Experimentally, unstrained AlAs (F-43m) has a band gap of 2.15 eV (300 K). zinc-blende AlAs (space group F-43m) (-0.5% uniaxial strain along [001]) was studied in DFT-PBEsol, where its calculated VBM–CBM gap equals 1.29 eV.

As measured, Cu4O3 (I41/amd) has a density of 6.04 g/cm³ (paramelaconite, tetragonal). Within DFT (r2SCAN), paramelaconite (Cu$_{4}$O$_{3}$) is found to have a density ρ of 6.06 g/cm^3, a decomposition energy (negative if stable) of 5 meV per atom and an E$_{coh}$ of 4.08 eV per atom.

Within hybrid DFT (HSE06), Li2Zn(CO3)2 (space group P-1) is found to have a calculated minimum direct energy gap of 7.04 eV.

cubic perovskite rubidium cobalt fluoride (double counting: following, kelvin: 600) was studied in PBEsol+DMFT at 600 K, paramagnetic, where its DMFT band gap in the paramagnetic phase equals 6.0 eV, its largest long-lived local moment along one axis in paramagnetic DMFT equals 2.9 μB and its largest instantaneous local magnetic moment along one axis from DMFT equals 2.94 μB.

A 2D sheet of SnZnSe$_{2}$ (space group R3m, rhombohedral) (4 layers) was studied in PBE+D3(BJ), where its cleavage energy E$_{cl}$ equals 0.46 J/m^2.

Y$_{3}$Au$_{2}$ (space group P4/mbm, tetragonal) was studied in DFT (r2SCAN), where its density ρ equals 8.69 g/cm^3 and its E$_{coh}$ equals 4.60 eV per atom.

Within the Bethe-Salpeter equation (on r2SCAN's bands), Li$_{4}$Sr$_{3}$Si$_{2}$N$_{6}$ (space group C2/m, monoclinic) is found to have a lowest singlet exciton binding energy from the Bethe–Salpeter equation of 0.408 eV, an energy of the first bright exciton relative to the lowest singlet exciton of 0.000 meV, an offset above S$_{1}$ of the lowest singlet exciton that is not optically dark of 0.000 meV, a total oscillator strength density of the lowest-lying bright exciton of 0.60 per nm³ and a f$_{osc}$ (first bright exciton, optimal polarization) of 1.8 per nm³.

In the lab, NbO2 (I41/a) shows an electronic permittivity of 7.2 (low-temperature phase (distorted rutile), in the basal plane, 298 K, IR reflectance oscillator fit). Within DFT (r2SCAN), alpha-NbO2 (space group I41/a) is found to have an optical dielectric constant of 9.74, a frequency of the lowest-lying optical mode of 72 cm^-1, a highest phonon frequency at Γ with the non-analytical term correction of 777 cm^-1, a largest principal component of the Born dynamical charge on niobium of 7.85 e and a greatest of the three principal refractive indices of 3.13.

Within anisotropic Eliashberg theory in PBEsol, Li$_{2}$LaSb (space group Fm$\bar{3}$m, cubic) is found to have a superconducting transition temperature from anisotropic Eliashberg theory of 0.5 K.

V2SbS4Cl3 (space group P3) was studied in DFT (r2SCAN), where its density ρ equals 3.01 g/cm^3, its decomposition energy (negative if stable) equals 48 meV per atom and its E$_{coh}$ equals 3.76 eV per atom.

InGaS$_{3}$ (space group P$\bar{3}$m1, trigonal) was studied in r2SCAN+rVV10, where its heat of formation equals -0.77 eV per atom.

Within r2SCANh, K$_{2}$CuNbSe$_{4}$ (space group Fddd, orthorhombic) is found to have a magnetic moment of 0.00 μB/atom.